{"compound": "BiGa2CrO6", "space_group": "C2/c", "method": "r2SCAN+U", "Bi 6s electron count per atom (filled states)": 1.7, "occupied Bi 6s band center relative to the valence band maximum [eV]": -8.40, "Bi 6p electron count per atom (filled states)": 1.4, "occupied Bi 6p band center relative to the valence band maximum [eV]": -3.99, "Ga 4s electron count per atom (filled states)": 0.5, "occupied Ga 4s band center relative to the valence band maximum [eV]": -6.39}
{"compound": "LaYNi3", "space_group": "Cmcm", "method": "DFT (r2SCAN)", "ρλ product along the least favorable axis [×10⁻¹⁶ Ω m²]": 45.1}